Computed values

Task: estimate the r2SCAN result for BaPtInSn2 (Imm2).
Answer: longest center-to-vertex distance in the In coordination polyhedron 2.721 Å